| Compound | Symmetry | Method | Result |
|---|---|---|---|
| Sc2MnZnC | P4/mmm | DFT (r2SCAN) | E_hull 0.0 meV atom⁻¹; crystal binding energy relative to isolated atoms 4.56 eV per atom; density of states at the Fermi energy 0.51 per eV per atom; bare linear specific-heat coefficient γb 6.00 mJ/(mol K²); D_calc 4.64 g/cm^3 |
| Pt2GeBi3 | Pm | r2SCAN+rVV10 | E_hull 50 meV atom⁻¹; crystal binding energy relative to isolated atoms 4.24 eV per atom; density of states at the Fermi energy 0.29 per eV per atom; bare linear specific-heat coefficient γb 4.02 mJ/(mol K²); D_calc 12.44 g/cm^3; DFT+SOC formation energy -0.199 eV per atom |
| VPd8Cu2 | C2/m | DFT (r2SCAN) | E_hull 20 meV atom⁻¹; crystal binding energy relative to isolated atoms 4.27 eV per atom; density of states at the Fermi energy 0.80 per eV per atom; bare linear specific-heat coefficient γb 20.8 mJ/(mol K²); D_calc 10.94 g/cm^3 |
| Mg5InAl2 | I4/mcm | DFT (r2SCAN) | E_hull 83 meV atom⁻¹; crystal binding energy relative to isolated atoms 2.25 eV per atom; density of states at the Fermi energy 0.37 per eV per atom; bare linear specific-heat coefficient γb 7.04 mJ/(mol K²); D_calc 2.76 g/cm^3 |
| EuAu3 | Cmcm | DFT (r2SCAN) | E_hull 0.0 meV atom⁻¹; crystal binding energy relative to isolated atoms 3.79 eV per atom; density of states at the Fermi energy 0.47 per eV per atom; bare linear specific-heat coefficient γb 4.40 mJ/(mol K²); D_calc 14.02 g/cm^3; DFT+SOC formation energy -0.682 eV per atom |
| CoNi2Be3 | Cmmm | DFT (r2SCAN) | E_hull 0.0 meV atom⁻¹; crystal binding energy relative to isolated atoms 4.64 eV per atom; density of states at the Fermi energy 0.22 per eV per atom; bare linear specific-heat coefficient γb 3.18 mJ/(mol K²); D_calc 6.56 g/cm^3 |
| Th5Pb4 | P63/mcm | DFT (r2SCAN) | E_hull 0.0 meV atom⁻¹; crystal binding energy relative to isolated atoms 5.06 eV per atom; density of states at the Fermi energy 0.64 per eV per atom; bare linear specific-heat coefficient γb 13.50 mJ/(mol K²); D_calc 11.88 g/cm^3; DFT+SOC formation energy -0.541 eV per atom |
| Y5Cu4Ag | P4/mmm | DFT (r2SCAN) | E_hull 19 meV atom⁻¹; crystal binding energy relative to isolated atoms 4.14 eV per atom; density of states at the Fermi energy 0.54 per eV per atom; bare linear specific-heat coefficient γb 12.8 mJ/(mol K²); D_calc 6.26 g/cm^3 |
| NaTl3Sb2Te6 | C2/m | r2SCAN+rVV10 | E_hull 38 meV atom⁻¹; crystal binding energy relative to isolated atoms 2.72 eV per atom; density of states at the Fermi energy 0.44 per eV per atom; bare linear specific-heat coefficient γb 12.5 mJ/(mol K²); D_calc 7.16 g/cm^3; DFT+SOC formation energy -0.297 eV per atom |
| MnPt9In2 | P4/mmm | DFT (r2SCAN) | E_hull 7 meV atom⁻¹; crystal binding energy relative to isolated atoms 5.38 eV per atom; density of states at the Fermi energy 0.85 per eV per atom; bare linear specific-heat coefficient γb 23.9 mJ/(mol K²); D_calc 17.9 g/cm^3; DFT+SOC formation energy -0.423 eV per atom |
| YMg3Ni2 | C2/m | DFT (r2SCAN) | E_hull 76 meV atom⁻¹; crystal binding energy relative to isolated atoms 3.23 eV per atom; density of states at the Fermi energy 0.53 per eV per atom; bare linear specific-heat coefficient γb 7.56 mJ/(mol K²); D_calc 3.86 g/cm^3 |
| Y3GeTe2 | P-3m1 | r2SCAN+rVV10 | E_hull 40 meV atom⁻¹; crystal binding energy relative to isolated atoms 5.17 eV per atom; density of states at the Fermi energy 0.30 per eV per atom; bare linear specific-heat coefficient γb 4.32 mJ/(mol K²); D_calc 5.89 g/cm^3; DFT+SOC formation energy -1.481 eV per atom |
| La2IrS | R-3m | r2SCAN+rVV10 | E_hull 60 meV atom⁻¹; crystal binding energy relative to isolated atoms 6.33 eV per atom; density of states at the Fermi energy 0.59 per eV per atom; bare linear specific-heat coefficient γb 5.52 mJ/(mol K²); D_calc 7.98 g/cm^3; DFT+SOC formation energy -1.517 eV per atom |
| FePd6Cu2 | C2/m | DFT (r2SCAN) | E_hull 26 meV atom⁻¹; crystal binding energy relative to isolated atoms 4.24 eV per atom; density of states at the Fermi energy 0.47 per eV per atom; bare linear specific-heat coefficient γb 9.99 mJ/(mol K²); D_calc 10.84 g/cm^3 |
| NbV7Mo4 | P-1 | DFT (r2SCAN) | E_hull 53 meV atom⁻¹; crystal binding energy relative to isolated atoms 5.20 eV per atom; density of states at the Fermi energy 1.15 per eV per atom; bare linear specific-heat coefficient γb 32.4 mJ/(mol K²); D_calc 8.00 g/cm^3 |
| Rh6In5Ga | Cmmm | DFT (r2SCAN) | E_hull 24 meV atom⁻¹; crystal binding energy relative to isolated atoms 4.48 eV per atom; density of states at the Fermi energy 0.56 per eV per atom; bare linear specific-heat coefficient γb 15.8 mJ/(mol K²); D_calc 10.92 g/cm^3 |